When MoLa3O7 in P2_12_12_1 is calculated with r2SCAN+U, the slope of ln(magnetic moment) vs. ln(volume) is 0.27 and the bulk modulus (K) is 111 GPa.